Simulation summary

| Crystal | Symmetry | Method | Remark | Result |
|---|---|---|---|---|
| AlZn3Pd4Sr2 | #115 | r2SCAN | metallic, and in good metals electrons carry most of the heat | ratio of bulk modulus to shear modulus 3.60; longitudinal wave velocity 4.03 km s⁻¹; transverse speed of sound 1.81 km s⁻¹; Debye velocity 2.05 km s⁻¹; Debye temperature 226 K; glass limit of κ_lat 0.59 W/(m·K) |
| ZnAu3Sr | #107 | r2SCAN | - | bare intraband plasma frequency ħω_p 5.41 eV; smallest principal value of unscreened ħω_p 4.16 eV; lowest-energy plasmon 7.77 eV; quasi-static Q_LSPR (−ε_1/ε_2) at 633 nm 0.69; solar absorptance α_s (opaque) 32 %; VLT (10 nm film) 29 % |